Computed values

| crystal | symmetry | case | theory | result |
|---|---|---|---|---|
| tetragonal Nb8Te3Se | I4mm, no. 107 | - | r2SCAN+D3(BJ)-ATM | density of states within about 0.4 eV of the Fermi energy 0.585 states/eV per atom; excess enthalpy over a mechanical mixture of P4/nmm Nb2Se and P4/nmm Nb2Te 1.816 meV per atom |
| tetragonal Ba2V5O9 | P4/mmm, no. 123 | neutral antisite Ba on the vanadium sublattice (6-fold site), 32-atom host supercell | r2SCAN+rVV10 | density of states within about 0.4 eV of the Fermi energy 0.281 states/eV per atom |
| tetragonal Sc4ZrCu | P4/mmm, no. 123 | - | r2SCAN | density of states within about 0.4 eV of the Fermi energy 1.227 states/eV per atom |
| cubic TiCu2Al | Fm-3m, no. 225 | Re incorporated on the Cu sublattice, 12.5% Re doping | LDA | density of states within about 0.4 eV of the Fermi energy 0.504 states/eV per atom |